First-principles data

GGA-PBEsol gives NiAs-type CrTe [P6$_{3}$/mmc] a volume of the conventional unit cell (4 atoms) of 83.69 Å³.
r²SCAN predicts that HfSc$_{3}$ [P2$_{1}$/m] has a unit-cell volume of 192.5 Å³ and a number of atoms in the cell of 8.
HSE gives BaCrF$_{8}$Sr$_{2}$ [P$\bar{1}$] a cell volume V of 202.0 Å³, a number of atoms in the cell of 12 and a volume per atom of 16.83 Å³.
r²SCAN gives SiV [Fm$\bar{3}$m] a cell volume V (8 atoms) of 115.3 Å³.
GGA-PBEsol gives Cr$_{2}$La$_{3}$N$_{6}$ [I4/mmm] a cell volume of 286.4 Å³ and a number of atoms in the cell of 22.
r2SCAN+SOC predicts that Al$_{4}$CuGe$_{2}$Y [R$\bar{3}$m] has a conventional cell volume (hexagonal axes, Z = 3) of 449.8 Å³ and a volume per atom of 18.74 Å³.
vdW-DF-cx gives Br$_{3}$IMg$_{2}$ [P3m1] a volume of the unit cell of 175.4 Å³, a number of atoms in the cell of 6 and a volume per atom of 29.23 Å³.
r²SCAN predicts that CuP$_{3}$Si$_{4}$ [Pmm2] has a conventional cell volume of 147.4 Å³ and a number of formula units Z of 1.
GGA-PBEsol gives SnTaZr$_{2}$ [Cmcm] a unit cell volume (16 atoms) of 326.0 Å³.
PET-OMat-S (machine-learned potential) gives BBrN$_{2}$Sr$_{2}$ [R$\bar{3}$m] a cell volume V (hexagonal axes) of 400.4 Å³, a number of atoms in the cell of 18 and a volume per atom of 22.25 Å³.
r²SCAN predicts that FeB-type GeZr has a conventional cell volume (Z = 4) of 150.4 Å³.
GGA-PBEsol gives Cd$_{2}$MnO$_{6}$Si [Fm$\bar{3}$m] (remark: not the ground state) a conventional cell volume of 387.9 Å³ and a number of atoms in the cell of 40.
LDA predicts that SiGe [Cmc21] has a unit cell volume of 164.6 Å³ and a number of atoms in the cell of 8.
r²SCAN gives La3Re2O10 [C2/m] a unit-cell volume of 400.2 Å³ and a number of formula units Z of 2.
r2SCAN+rVV10 gives gamma-Cl$_{2}$Pd a volume of the unit cell of 130.0 Å³ and a number of atoms in the cell of 6.
GGA-PBEsol predicts that TiV$_{3}$ [P4/nmm] has a conventional cell volume (8 atoms) of 110.9 Å³ and a volume per atom of 13.86 Å³.
r²SCAN predicts that C$_{2}$Hf$_{3}$S [P6$_{3}$/mmc] has a volume of the unit cell of 169.2 Å³ and a number of formula units Z of 2.
MACE-MPA-0 (machine-learned potential) predicts that GeSiO4 [I-4] has a cell volume of 195.2 Å³, a number of formula units Z of 2 and a volume per atom of 16.27 Å³.
GFN1-xTB (tight binding) gives S$_{7}$SeW$_{4}$ [Pm] a volume of the conventional unit cell of 207.2 Å³ and a number of formula units Z of 1.
r²SCAN predicts that Ge$_{2}$Ni$_{3}$PdSi$_{2}$ [Pm] has a volume of the unit cell of 106.8 Å³ and a number of formula units Z of 1.
PET-MAD-S 1.6 (machine-learned potential) predicts that Br$_{3}$Fr$_{2}$I$_{2}$Li$_{3}$ [C2/m] has a volume of the unit cell of 709.2 Å³ and a number of atoms in the cell of 20.
PBE+D3(BJ) predicts that In3Ga9Te2SeS9 [P31m] has a volume of the conventional unit cell (Z = 1) of 587.5 Å³ and a volume per atom of 24.48 Å³.
optB86b-vdW predicts that TaMoN2 [Pmma] has a unit cell volume of 83.14 Å³ and a number of formula units Z of 2.
HSE gives Ca4Ga6O13 [I-43m] a cell volume V of 729.3 Å³ and a number of atoms in the cell of 46.
GGA-PBEsol gives ilmenite-type O$_{3}$TiZn [R$\bar{3}$] a unit cell volume (hexagonal axes, Z = 6) of 306.6 Å³.
PET-OMat-S (machine-learned potential) predicts that HfN$_{2}$Zr [Fdd2] has a unit cell volume of 763.9 Å³ and a number of formula units Z of 16.
GGA-PBE gives body-centered cubic Mo a volume of the unit cell of 31.59 Å³ and a number of atoms in the cell of 2.
r2SCAN+U gives layered perovskite La$_{2}$Li$_{2}$O$_{10}$Ti$_{3}$ a unit-cell volume (34 atoms) of 392.4 Å³ and a volume per atom of 11.54 Å³.
TM gives Al$_{2}$BiLuO$_{6}$ [P4/mmm] a unit cell volume (10 atoms) of 102.2 Å³.
GGA-PBEsol gives NaRhSe$_{2}$ [P$\bar{3}$m1] a unit cell volume (Z = 1) of 80.61 Å³ and a volume per atom of 20.15 Å³.
r2SCAN+SOC predicts that In$_{5}$IrZr [P4/mmm] has a unit cell volume of 152.9 Å³, a number of atoms in the cell of 7 and a volume per atom of 21.84 Å³.
r²SCAN predicts that Zn$_{3}$Zr [Pm$\bar{3}$m] has a cell volume (4 atoms) of 65.64 Å³ and a volume per atom of 16.41 Å³.